Task: estimate the r2SCAN+rVV10 result for orthorhombic Cl5 Cs2 Ir1 O1 (space group Cmcm) (at T = 300 K).
Answer: phonon frequency below which 50% of the heat is carried 22 cm⁻¹ and phonon frequency below which 90% of the heat is carried 61 cm⁻¹

Q: What does r2SCAN+U give for triclinic La5 Mo2 O12 (space group P1) (at T = 600 K)?
A: The phonon frequency below which 50% of the heat is carried is 51 cm⁻¹ and the phonon frequency below which 90% of the heat is carried is 139 cm⁻¹.

Task: estimate the DFT-r2SCAN result for monoclinic O2 Pb2 Se1 Sr1 (space group P2$_1$/m) (at T = 600 K).
Answer: phonon frequency below which 50% of the heat is carried 35 cm⁻¹ and phonon frequency below which 90% of the heat is carried 445 cm⁻¹

Q: What does DFT-r2SCAN give for Zn3As2O6 (space group Pbam) (at 300 K)?
A: The phonon frequency below which 50% of the heat is carried is 33 cm⁻¹ and the phonon frequency below which 90% of the heat is carried is 91 cm⁻¹.

Task: estimate the DFT-r2SCAN result for monoclinic Ni1 Pt1 Si2 (space group P2$_1$/m) (at T = 600 K).
Answer: phonon frequency below which 50% of the heat is carried 56 cm⁻¹ and phonon frequency below which 90% of the heat is carried 124 cm⁻¹

Task: estimate the DFT-r2SCAN result for monoclinic Ba1 O8 P2 Si1 (space group C2/m) (at T = 600 K).
Answer: phonon frequency below which 50% of the heat is carried 162 cm⁻¹ and phonon frequency below which 90% of the heat is carried 539 cm⁻¹

Q: What does DFT-r2SCAN give for monoclinic Al1 Cr1 La3 S7 (space group P2$_1$) (at T = 300 K)?
A: The phonon frequency below which 50% of the heat is carried is 31 cm⁻¹ and the phonon frequency below which 90% of the heat is carried is 79 cm⁻¹.

Q: What does DFT-r2SCAN give for NaP2 (space group C2/m) (at 300 K)?
A: The phonon frequency below which 50% of the heat is carried is 87 cm⁻¹ and the phonon frequency below which 90% of the heat is carried is 453 cm⁻¹.

Task: estimate the DFT-r2SCAN result for orthorhombic Cd1 O3 Se1 (space group Pnma) (at T = 300 K).
Answer: phonon frequency below which 50% of the heat is carried 55 cm⁻¹ and phonon frequency below which 90% of the heat is carried 143 cm⁻¹

Q: What does r2SCAN+rVV10 give for cubic Mn1 Se4 Y2 (space group Fd$\bar{3}$m) (at T = 300 K)?
A: The phonon frequency below which 50% of the heat is carried is 30 cm⁻¹ and the phonon frequency below which 90% of the heat is carried is 93 cm⁻¹.

Q: What does r2SCAN+rVV10 give for trigonal Ba1 Bi2 Ca2 (space group P$\bar{3}$m1) (at T = 300 K)?
A: The phonon frequency below which 50% of the heat is carried is 39 cm⁻¹ and the phonon frequency below which 90% of the heat is carried is 64 cm⁻¹.

Task: estimate the r2SCAN+U result for monoclinic Mn1 O6 Sr2 Ta1 (space group P2$_1$/c) (at T = 600 K).
Answer: phonon frequency below which 50% of the heat is carried 70 cm⁻¹ and phonon frequency below which 90% of the heat is carried 360 cm⁻¹

Task: estimate the DFT-r2SCAN result for orthorhombic Al1 Ca2 S5 Sc1 (space group Cmc2$_1$) (at T = 300 K).
Answer: phonon frequency below which 50% of the heat is carried 74 cm⁻¹ and phonon frequency below which 90% of the heat is carried 223 cm⁻¹

Task: estimate the DFT-r2SCAN result for monoclinic Se4 Ti1 V2 (space group C2/m) (at T = 300 K).
Answer: phonon frequency below which 50% of the heat is carried 61 cm⁻¹ and phonon frequency below which 90% of the heat is carried 135 cm⁻¹

Q: What does r2SCAN+rVV10 give for orthorhombic S7 Sb2 Ta2 (space group Imm2) (at T = 600 K)?
A: The phonon frequency below which 50% of the heat is carried is 35 cm⁻¹ and the phonon frequency below which 90% of the heat is carried is 104 cm⁻¹.

Task: estimate the DFT-r2SCAN result for clathrate-I Si (at T = 300 K).
Answer: phonon frequency below which 50% of the heat is carried 69 cm⁻¹ and phonon frequency below which 90% of the heat is carried 124 cm⁻¹